Computed values

According to DFT (LDA), Ba3CaTe4 (P4/mmm) has a unit cell volume (8 atoms) of 307.2 Å³.

According to r2SCAN+rVV10, Ca3InN (Pm-3m, no. 221) has a unit cell volume of 118.2 Å³, a number of atoms in the cell of 5 and a volume per atom of 23.64 Å³.